Calculated properties

InPd6Ca (P-6m2)
functional: r2SCAN meta-GGA
interband ε2 (0.5 eV): 82
interband ε2 (0.75 eV): 41
interband ε2 (1 eV): 35
interband ε2 (1.25 eV): 25
interband ε2 (1.5 eV): 22
interband ε2 (2 eV): 19

Rb2CdGaSb2 (Ibam)
functional: r²SCAN+rVV10
interband ε2 (3 eV): 9.1
interband ε2 (5 eV): 7.7

Al4ZnZr (Cmmm)
functional: r2SCAN meta-GGA
interband ε2 (3 eV): 21
interband ε2 (5 eV): 9.0

PtPd4Sb2 (P4/mmm)
functional: r2SCAN meta-GGA
interband ε2 (3 eV): 12
interband ε2 (5 eV): 7.1